SrScRuO₆ in P312, at 300 K; r2SCAN; 50% thermal conductivity accumulation frequency at 100 nm grain size: 60 1/cm; 90% thermal conductivity accumulation frequency at 100 nm grain size: 227 1/cm
RbLuSe2 in R-3m, at 600 K; r²SCAN+rVV10; 50% thermal conductivity accumulation frequency at 100 nm grain size: 55 1/cm; 90% thermal conductivity accumulation frequency at 100 nm grain size: 108 1/cm
Zn₃SeS₂ in Cc, at 300 K; r2SCAN; 50% thermal conductivity accumulation frequency at 100 nm grain size: 60 1/cm; 90% thermal conductivity accumulation frequency at 100 nm grain size: 131 1/cm
KAuS in Cmcm, at 300 K; r²SCAN+rVV10; 50% thermal conductivity accumulation frequency at 100 nm grain size: 37 1/cm; 90% thermal conductivity accumulation frequency at 100 nm grain size: 109 1/cm
LaSi3N5 in P212121, at 600 K; r2SCAN; 50% thermal conductivity accumulation frequency at 100 nm grain size: 82 1/cm; 90% thermal conductivity accumulation frequency at 100 nm grain size: 473 1/cm
thallium metaperiodate (TlIO₄) in I4₁/a, at 300 K; r2SCAN; 50% thermal conductivity accumulation frequency at 100 nm grain size: 28 1/cm; 90% thermal conductivity accumulation frequency at 100 nm grain size: 134 1/cm
CuGaI₃Br in P1, at 300 K; r²SCAN+rVV10; 50% thermal conductivity accumulation frequency at 100 nm grain size: 27 1/cm; 90% thermal conductivity accumulation frequency at 100 nm grain size: 57 1/cm
Ce₂(CN₂)NCl in Cmmm, at 600 K; r2SCAN; 50% thermal conductivity accumulation frequency at 100 nm grain size: 65 1/cm
barium aluminum silicate (BaAl₂Si₂O₈) in C2/c, at 600 K; r2SCAN; 50% thermal conductivity accumulation frequency at 100 nm grain size: 84 1/cm; 90% thermal conductivity accumulation frequency at 100 nm grain size: 563 1/cm
BaNd₂NiO₅ in Immm, at 300 K; r²SCAN+U; 50% thermal conductivity accumulation frequency at 100 nm grain size: 91 1/cm; 90% thermal conductivity accumulation frequency at 100 nm grain size: 307 1/cm
GeAsP in C2, at 300 K; r²SCAN+rVV10; 50% thermal conductivity accumulation frequency at 100 nm grain size: 55 1/cm; 90% thermal conductivity accumulation frequency at 100 nm grain size: 119 1/cm
SrAlH₅ in Pbcm, at 600 K; r2SCAN; 50% thermal conductivity accumulation frequency at 100 nm grain size: 70 1/cm; 90% thermal conductivity accumulation frequency at 100 nm grain size: 564 1/cm
Ag₂Al₂TeSe₃ in C2, at 300 K; r²SCAN+rVV10; 50% thermal conductivity accumulation frequency at 100 nm grain size: 38 1/cm; 90% thermal conductivity accumulation frequency at 100 nm grain size: 131 1/cm
Sr₂Mn₃Sb₂O₂ in I4/mmm, at 600 K; r2SCAN; 50% thermal conductivity accumulation frequency at 100 nm grain size: 64 1/cm; 90% thermal conductivity accumulation frequency at 100 nm grain size: 202 1/cm
Y2SiO5 in P21/c, at 600 K; r2SCAN; 50% thermal conductivity accumulation frequency at 100 nm grain size: 81 1/cm; 90% thermal conductivity accumulation frequency at 100 nm grain size: 426 1/cm
BeAl₂SiN₄ in I4̄2m, at 600 K; r2SCAN; 50% thermal conductivity accumulation frequency at 100 nm grain size: 231 1/cm; 90% thermal conductivity accumulation frequency at 100 nm grain size: 442 1/cm
Ca₃Fe₂N₄ in Imm2, at 600 K; r2SCAN; 50% thermal conductivity accumulation frequency at 100 nm grain size: 79 1/cm; 90% thermal conductivity accumulation frequency at 100 nm grain size: 237 1/cm
Ca₆Co(CN₂)₂N₃ in P2₁2₁2, at 600 K; r2SCAN; 50% thermal conductivity accumulation frequency at 100 nm grain size: 81 1/cm; 90% thermal conductivity accumulation frequency at 100 nm grain size: 225 1/cm
Cr₂(PO₄)I in P2₁/c, at 600 K; r²SCAN+U; 50% thermal conductivity accumulation frequency at 100 nm grain size: 110 1/cm; 90% thermal conductivity accumulation frequency at 100 nm grain size: 337 1/cm
Zr2FePtBi2 in I-42d, at 300 K; r2SCAN; 50% thermal conductivity accumulation frequency at 100 nm grain size: 58 1/cm; 90% thermal conductivity accumulation frequency at 100 nm grain size: 128 1/cm
InGaAl₂O₆ in C2/c, at 600 K; r2SCAN; 50% thermal conductivity accumulation frequency at 100 nm grain size: 86 1/cm; 90% thermal conductivity accumulation frequency at 100 nm grain size: 423 1/cm
BeSnAsP in Cc, at 300 K; r2SCAN; 50% thermal conductivity accumulation frequency at 100 nm grain size: 70 1/cm; 90% thermal conductivity accumulation frequency at 100 nm grain size: 187 1/cm
K₃BiO₄ in P1̄, at 300 K; r2SCAN; 50% thermal conductivity accumulation frequency at 100 nm grain size: 39 1/cm; 90% thermal conductivity accumulation frequency at 100 nm grain size: 165 1/cm
AgCrSnSe₄ in Imma, at 300 K; r2SCAN; 50% thermal conductivity accumulation frequency at 100 nm grain size: 39 1/cm; 90% thermal conductivity accumulation frequency at 100 nm grain size: 123 1/cm